compound  space group  functional  result
Ba$_8$Ag$_2$SnTe$_5$ (barium silver tin telluride)  No. 139  r²SCAN+rVV10  unit cell volume 1372 Å³; number of atoms in the cell 32
Sn2CGe  P3m1  DFT (PBE)  volume of the conventional unit cell (8 atoms) 181.7 Å³; volume per atom 22.72 Å³
Li$_2$Cs$_2$SiO$_4$  No. 2  DFT (PBEsol)  unit cell volume 282.3 Å³; number of atoms in the cell 18
Co$_3$GeAs$_2$  No. 62  r2SCAN meta-GGA  conventional cell volume (Z = 4) 311.3 Å³; volume per atom 12.97 Å³
lithium tungstate-IV  No. 15  r2SCAN meta-GGA  unit cell volume 287.8 Å³; number of formula units Z 4
Nb$_6$Zn$_2$Mg$_3$In intermetallic  No. 107  PET-OMat-S (machine-learned potential)  volume of the unit cell (24 atoms) 437.0 Å³
PtAl$_5$ intermetallic  No. 164  vdW-DF-cx  unit-cell volume 96.15 Å³; number of formula units Z 1
YFeSi (yttrium iron silicide)  No. 129  PET-OMat-S (machine-learned potential)  conventional cell volume (Z = 2) 106.1 Å³
Pb$_3$HfNb$_2$O$_9$ (lead hafnium niobium oxide)  No. 65  DFT (PBE)  unit-cell volume 418.9 Å³; number of formula units Z 2
In$_3$AlSb$_4$ (indium aluminum antimonide)  No. 156  RPBE  unit cell volume (8 atoms) 290.6 Å³
IrCoNiSi$_6$ (iridium cobalt nickel silicide)  No. 107  SevenNet-l3i5 (machine-learned potential)  volume of the unit cell (18 atoms) 249.1 Å³; volume per atom 13.84 Å³
ScZrZnAl  P4mm  r2SCAN meta-GGA  cell volume (4 atoms) 74.92 Å³; volume per atom 18.73 Å³